compound & symmetry & system & method & remark & result \\
\hline
β-ZnP2 & P21/c & O_P center, on the 4e position, fractional coordinates 0.08, 0.74, 0.89 & HSE06 hybrid DFT & - & zero-phonon energy for hole capture at a centre of charge -1 0.97 eV; lattice relaxation energy for hole capture by the -1 charge state 0.38 eV; average phonon energy ⟨ħω⟩ for hole trapping at a defect of charge -1 22 meV; Huang–Rhys factor S (lower bound, hole capture, q = -1) 16.9; ΔE_b (classical, nonradiative hole capture, q = -1) 0.23 eV; PL peak position for radiative hole capture by the -1 charge state 0.59 eV \\
Ti2GaC & R3m & - & r2SCAN meta-GGA & - & Ga-site V_zz -15.0 ×10²¹ V/m²; gallium electric field gradient (EFG) asymmetry parameter 0.00; magnitude of the Ga quadrupole coupling constant 62.2 MHz; highest NQR transition frequency for Ga 31.1 MHz; C-site V_zz 0.38 ×10²¹ V/m²; carbon electric field gradient (EFG) asymmetry parameter 0.00 \\
LaYIn2 & P4/mmm & - & r2SCAN meta-GGA & - & average net Bader charge per La atom 1.15 e; average net Bader charge per Y atom 1.43 e; average net Bader charge per In atom -1.29 e \\
tetragonal MnGe2 & I4/mcm & - & r2SCAN meta-GGA & - & E_form 0.1 eV atom⁻¹ \\
orthorhombic CrSc2B6 & Pbam & - & r2SCAN meta-GGA & - & R at λ = 450 nm 46 %; R at λ = 550 nm 45 %; R at λ = 633 nm 46 %; R at λ = 650 nm 46 % \\
rhombohedral MoO3 & R3c & free carriers (electrons) & HSE06 + SOC & - & largest ratio of power factor to scattering time at room temperature 19 ×10¹⁰ W/(m K² s); largest ratio of power factor to scattering time at 600 K 53 ×10¹⁰ W/(m K² s); largest ratio of power factor to scattering time at 900 K 74 ×10¹⁰ W/(m K² s) \\
tetragonal RhFeZr2 & P4/mmm & - & r2SCAN meta-GGA & - & E_form -0.5 eV atom⁻¹ \\
YRh2 (110) [Fd-3m] covered by NiSi2 (110) [Fm-3m] & - & - & r2SCAN+rVV10 & - & separation work 3.49 J/m^2; shortest interfacial contact distance 2.33 Å; work function of NiSi2 minus that of YRh2 0.47 eV \\
monoclinic Sn2Be2PAs3 & C2 & +3% biaxial strain parallel to (001), zero out-of-plane strain & rMS-RPBEl & - & computed E_g (direct) 0.908 eV \\
monoclinic AgNH3Br & P21/m & - & r2SCAN and r2SCAN+rVV10 & - & optical dielectric constant 3.60; vibrational part of the static dielectric constant 2.99; refractive index (RI) 1.90; birefringence Δn 0.073; below-gap reflectance 0.096; electronic polarizability volume 8.88 Å³ per formula unit \\
rhombohedral RhInSr3O6 & R-3c & N_O center & r2SCAN with HSE06 band edges & - & zero-phonon energy for hole capture at a centre of charge -1 1.76 eV \\
InPSb (Sb fraction 0.4375)/InAs heterostructure, pseudomorphic on GaSb(001) & - & - & HSE06 + SOC & - & CBO (InAs − InP0.5625Sb0.4375) -0.472 eV; VBO (InP0.5625Sb0.4375 − InAs) 0.222 eV; computed E_g(InP0.5625Sb0.4375) 0.513 eV; computed E_g(InAs) 0.263 eV \\
elpasolite GaNaRb2F6 & - & - & r2SCAN meta-GGA & without LO-TO splitting & ω_max(Γ) 531 cm^-1 \\
hexagonal Ga5O8H & P63mc & - & r2SCAN meta-GGA & - & electron effective mass 0.28 m₀ \\
tetragonal BiBa4PO & I4mm & free carriers (electrons) & HSE06 + SOC & - & thermopower at 900 K for a doping level of 1e+18 cm⁻³ -369 uV/K; thermopower at 900 K for a doping level of 1e+19 cm⁻³ -309 uV/K; thermopower at 900 K for a doping level of 1e+20 cm⁻³ -144 uV/K \\
tetragonal VPO5 & P4/nmm & input structure in space group P4/n & PET-OMAD-S (machine-learned potential) & - & incompressibility 51 GPa \\